{"compound": "zinc-blende ZnSe", "space_group": "F-43m", "system": "Li on Zn's site next to a vacancy of Se", "method": "HSE06 hybrid DFT", "E_bind (energy cost of separating the pair) for Li_Zn¹⁻ + V_Se²⁺ -> (Li_Zn–V_Se)¹⁺ [eV]": 0.99, "E_bind (energy cost of separating the pair) for Li_Zn¹⁻ + V_Se⁰ -> (Li_Zn–V_Se)¹⁻ [eV]": 0.44}
{"compound": "non-crystalline Se₀.₄Ge₀.₃₈Te₀.₂₂", "method": "r2SCAN+rVV10", "remark": "a learned potential made the glass; its conductivities tend to be high", "Cahill minimum lattice thermal conductivity at 300 K [W/(m·K)]": 0.27, "high-temperature limit of the Cahill-Pohl minimum thermal conductivity [W/(m·K)]": 0.28, "compressional wave velocity [km s⁻¹]": 2.31, "transverse sound speed c_T [km s⁻¹]": 1.28}